Simulation summary

When Ba2Au4ZnGe3 (P-4m2) is calculated with r²SCAN, the magnitude of e²qQ/h at the Zn site is 12.9 MHz and the highest Zn NQR frequency is 3.88 MHz. We ran r2SCAN+rVV10 on CaLaBi6 (P4/mmm) and found that its magnitude of e²qQ/h at the La site is 1.43 MHz and its highest La NQR frequency is 0.306 MHz.